Calculated properties

rhombohedral hafnium niobium oxide (HfNb3O6) in R-3, Nb vacancy defect
functional: r2SCAN with HSE06 band edges
remark: further charges may be stable
free-to-bound emission linewidth at room temperature (electron capture in charge state 0): 0.45 eV

KLiCeS3 in P21/m
functional: r2SCAN+rVV10
E_form: -1.79 eV atom⁻¹

monoclinic Ba3La2C5O15F2 in C2/m
functional: r2SCAN
1D u_rms(Ba) at 0 K: 0.039 Å
1D u_rms(La) at 0 K: 0.033 Å
1D u_rms(C) at 0 K: 0.052 Å
1D u_rms(O) at 0 K: 0.064 Å
1D u_rms(F) at 0 K: 0.071 Å

orthorhombic TiGeO4 in Cmmm, Ti-on-Ge antisite defect
functional: r2SCAN with HSE06 band edges
number of unpaired electrons in the +1 charge state: 1
number of unpaired electrons in the 0 charge state: 0.00